## antiperovskite Ca3SnO in Pm-3m
DFT-r2SCAN results
slope of Eg versus pressure: -27.3 meV/GPa
calculated band gap volume deformation potential: 1.65 eV
calculated derivative of the smallest direct gap with respect to ln V: 1.65 eV
bulk modulus −V(∂P/∂V): 60.4 GPa

## ZnTa4Te4Se4 in F-43m
r²SCAN+rVV10 results
slope of Eg versus pressure: -24.3 meV/GPa
calculated band gap volume deformation potential: 1.66 eV
calculated derivative of the smallest direct gap with respect to ln V: 0.61 eV
bulk modulus −V(∂P/∂V): 68.4 GPa

## Ag2HgSiSe4 in I-42m
r²SCAN+rVV10 results
slope of Eg versus pressure: 45.0 meV/GPa
calculated band gap volume deformation potential: -2.59 eV
calculated derivative of the smallest direct gap with respect to ln V: -2.17 eV
bulk modulus −V(∂P/∂V): 57.6 GPa

## Ba3Sc2WO9 in P-3m1
DFT-r2SCAN results
slope of Eg versus pressure: -7.6 meV/GPa
calculated band gap volume deformation potential: 1.09 eV
calculated derivative of the smallest direct gap with respect to ln V: 1.33 eV
bulk modulus −V(∂P/∂V): 143 GPa